[GGA-PBEsol] Ca3Pt2 in P4/mbm: conventional cell volume (Z = 2) = 236.6 Å³
[PBE0] Ca4Al2Si2O11 in C2: volume of the unit cell = 410.0 Å³, number of formula units Z = 2
[GGA-PBEsol] LiLaBi2 in P4/nmm: unit-cell volume = 217.5 Å³, number of atoms in the cell = 8
[GGA-PBEsol] Hf3ZrO2 in C2/m: cell volume V (24 atoms) = 361.8 Å³
[r²SCAN] BeZnSi2SbP3 in P1: volume of the conventional unit cell = 156.6 Å³, number of atoms in the cell = 8
[r2SCAN+rVV10] α-BiI in C2/m: unit cell volume (Z = 16) = 1288 Å³
[GGA-PBEsol] CrCu2ZnN in P4/mmm: unit cell volume = 56.34 Å³, number of atoms in the cell = 5
[GGA-PBEsol] TaWCo6 in P4/mmm: volume of the unit cell (Z = 1) = 90.85 Å³, volume per atom = 11.36 Å³